crystal, symmetry, functional, states at the Fermi level [per eV per atom]
Ni2RhSb, C2/m, DFT (r2SCAN), 0.77